Crystal & Symmetry & Theory & Result \\
\hline
Hf3CoIrCuInSb2 & Pm & DFT-r2SCAN & conventional cell volume (9 atoms) 165.8 Å³ \\
Mn2IrPt2Cu3 & P4/mmm & DFT-r2SCAN & cell volume V (8 atoms) 106.4 Å³ \\
Pb5Sn3 & R3m & DFT-r2SCAN & unit cell volume (hexagonal axes, Z = 3) 949.1 Å³ \\
CrSb2 & Pnnm & rev-vdW-DF2 & volume of the conventional unit cell (Z = 2) 136.3 Å³; volume per atom 22.72 Å³ \\